Simulation summary

According to GGA-PBE, mixed-valence perovskite AuCl3Cs has a volume of the unit cell of 662.5 Å³ and a number of atoms in the cell of 20.
At the r²SCAN level, ZrTe4 in P21/m shows a volume of the unit cell of 358.1 Å³ and a number of atoms in the cell of 10.
According to LDA, MgGa2SnN4 in I-42m has a conventional cell volume (16 atoms) of 195.8 Å³ and a volume per atom of 12.23 Å³.
According to MS2, strontium chromium nitride (Sr2CrN3) in No. 2 has a volume of the conventional unit cell of 187.0 Å³ and a number of formula units Z of 2.
At the r²SCAN level, barium tantalum oxide (Ba2Ta8O11) in No. 139 shows a unit cell volume of 572.0 Å³ and a number of formula units Z of 2.
At the r2SCAN+rVV10 level, InCl (indium monochloride) in No. 63 shows a volume of the conventional unit cell (8 atoms) of 225.1 Å³ and a volume per atom of 28.14 Å³.
At the r²SCAN level, barium tin oxide (BaSn3O4) in No. 190 shows a cell volume V (Z = 2) of 312.8 Å³.
At the r2SCAN+rVV10 level, rhombohedral bismuth triselenide in No. 166 shows a unit cell volume (hexagonal axes, 15 atoms) of 436.4 Å³.